When K2InNbO5 in No. 46 is calculated with r²SCAN, the modulus of elasticity in shear is 17 GPa and the elastic modulus (E) is 46 GPa.
We ran r²SCAN on Nb6RhPd in Pm-3 and found that its modulus of elasticity in shear is 84.1 GPa, its elastic modulus (E) is 222 GPa, its Poisson's ratio σ is 0.32, its calculated density is 9.27 g/cm³, its K is 204 GPa and its A^U is 0.58.